First-principles data

Formula, Theory, Remark, κAF(300 K) [W/mK], Thermal diffusivity coefficient at 300 K [mm²/s]
amorphous Ta-doped Al2O3 (24 cation % Ta), r2SCAN+rVV10, a learned potential made the glass; this method failed its lab check; its conductivities tend to be low, 1.04, 0.431
"amorphous arsenic-antimony-tellurium-selenium (22 at.% As, 22 at.% Sb, 32 at.% Te and 24 at.% Se)", r2SCAN+rVV10, a learned potential made the glass; this method failed its lab check; its conductivities tend to be low, 0.141, 0.112
"amorphous silicon-arsenic-tellurium-sulfur (26 at.% Si, 14 at.% As, 48 at.% Te and 12 at.% S)", r2SCAN+rVV10, a learned potential made the glass; this method failed its lab check; its conductivities tend to be low, 0.110, 0.0974
amorphous Si94Al6 oxynitride with 13% N, r2SCAN+rVV10, a learned potential made the glass; this method failed its lab check; its conductivities tend to be low, 0.984, 0.561
amorphous Zn56In24Si20 oxide, r2SCAN+rVV10, a learned potential made the glass; this method failed its lab check; its conductivities tend to be low, 0.685, 0.276